First-principles data

SbO2H2Br (space group Fmm2) by optB86b-vdW -> volume of the unit cell 470.4 Å³, number of atoms in the cell 24
Y6Mg23Sb (space group Fm-3m) by r²SCAN -> conventional cell volume (Z = 4) 2954 Å³